With r²SCAN, we obtain for a substitutional nitrogen impurity at the oxygen site paired with a vacant gallium site in InGaZnO4 (P2/m) (ordered alloy structure) (remark: the host may rearrange around N_O–v_Ga(0)) a transition level (0/−3) above Ev of 1.82 eV.
Calculations on a vacant magnesium site in LaMg3Bi3 (R-3) with r2SCAN+rVV10 with HSE06 band edges yield an acceptor level (0/−1) above Ev of 0.01 eV, an acceptor level (0/−1) below Ec of 1.03 eV, a double acceptor level (−1/−2) above Ev of 0.05 eV and a double acceptor level (−1/−2) below Ec of 1.00 eV.
Calculations on F on C's site next to Ge on Si's site in 4H-SiC (P63mc) with r²SCAN yield a transition level (+3/+1) above Ev of 0.51 eV, a donor level (+1/0) above Ev of 2.41 eV and an acceptor level (0/−1) above Ev of 2.55 eV.
Calculations on a substitutional nitrogen impurity at the sulfur site in Er3CuSnS7 (P63) (2b site (1/3, 2/3, 0.82)) with HSE (remark: further charges may be stable; 4f levels left out) yield an acceptor level (0/−1) above Ev of 0.72 eV and an acceptor level (0/−1) below Ec of 1.76 eV.
Calculations on C on N's site in GaAl3N4 (Pmn21) (site 2a at 0 0.17 0.39) with HSE yield a donor level (+1/0) above Ev of 0.58 eV, a donor level (+1/0) below Ec of 4.38 eV, an acceptor level (0/−1) above Ev of 1.50 eV and an acceptor level (0/−1) below Ec of 3.47 eV.
With r2SCAN+rVV10 with HSE06 band edges, we obtain for a substitutional iodine impurity at the tellurium site in ZnTe a donor level (+1/0) above Ev of 2.30 eV and a donor level (+1/0) below Ec of 0.02 eV.
Calculations on F on Te's site in MgBe2Te3 (Cc) (site 4a at 0.36 0.4 0.1) with HSE yield a transition level (+1/−1) above Ev of 1.91 eV and a transition level (+1/−1) below Ec of 0.85 eV.
With HSE, we obtain for a vacant copper site in wurtzite-stannite Cu2HgGeS4 an acceptor level (0/−1) above Ev of 0.05 eV and an acceptor level (0/−1) below Ec of 1.13 eV.